DFT results

Task: estimate the r2SCAN result for ZrTa2Nb2 in C2/m.
Answer: mean bond length between the Zr site and its 14 nearest neighbours 3.125 Å